* S3 Sn2 (space group R-3m, no. 166): r2SCAN, from the optical spectrum free-carrier plasma energy 2.81 eV
* Ag1 In8 Pt6 (space group R-3, no. 148): DFT (r2SCAN) ħω_p (intraband, unscreened) 5.08 eV, minimum Drude plasma frequency over polarization directions 4.61 eV, lowest plasmon energy 12.17 eV, −Re(ε)/Im(ε) at a wavelength of 633 nm 0.09, solar absorptance of an opaque sample 38 %, light transmittance τv of a 10 nm layer 25 %
* Ca3La2Ru2 (space group C2/m): DFT (r2SCAN) (remark: metallic, and in good metals electrons carry most of the heat) bulk-to-shear modulus ratio 1.90, longitudinal wave velocity 3.32 km/s, speed of sound (transverse waves) 1.85 km/s, vm 2.06 km/s, Debye temperature (ΘD) 197 K, amorphous limit of the lattice thermal conductivity 0.40 W/m·K
* Ga1 In1 Te2 (space group P3m1, no. 156), +2.4% biaxial strain in the (0001) plane, other dimensions held: r2SCAN+D3(BJ) lowest zone-centre optic mode frequency (negative when imaginary) 14.65 cm-1
* K2Sr3I8 (space group C2/m): r2SCAN+rVV10 E_hull 41 meV atom⁻¹, E_coh 3.32 eV per atom, density 3.57 g/cm³, E_form (SOC) -1.822 eV per atom
* Fe1 Mn1 O3 (space group P-1, no. 2): r2SCAN+U formation enthalpy -1.84 eV per atom
* Ca1 Li1 S4 U1 (space group Imma, no. 74): r2SCAN+rVV10 Vzz at the Li nucleus -0.046 ×10²¹ V/m², Li quadrupolar asymmetry parameter ηQ 0.71, unsigned quadrupole coupling constant (QCC) of Li 0.045 MHz, highest ν_NQR(Li) 0.024 MHz, Vzz at the Ca nucleus 1.27 ×10²¹ V/m², Ca quadrupolar asymmetry parameter ηQ 0.23
* Ba4Nb3VO12 (space group Im-3m): r2SCAN+U modulus of rigidity (G) 98.0 GPa, E 244 GPa, Poisson ratio (ν) 0.24, density 6.50 g/cm³, B 159 GPa, elastic anisotropy index Aᵁ 0.02
* As1 Se2 (space group C2, no. 5): r2SCAN+rVV10 energy of the nonpolar reference structure relative to the polar phase 22.0 meV atom⁻¹
* As3 Bi3 La8 (space group C2, no. 5): r2SCAN+rVV10 calculated VBM–CBM gap 0.00 eV
* C1 N2 O2 V2 (space group P-3m1, no. 164): DFT (r2SCAN) maximum phonon frequency 2230 cm-1, highest zone-center longitudinal optical phonon frequency 2227 cm-1, phonon band center 517 cm-1, equivalent Debye temperature for the first phonon frequency moment 991 K, max. phononic bandgap width 691 cm-1, E_ZPE 96.1 meV atom⁻¹
* Ca3Fe2Ge3O12 (space group Ia-3d): r2SCAN+U unsigned quadrupole coupling constant (QCC) of O 5.99 MHz, highest ν_NQR(O) 1.76 MHz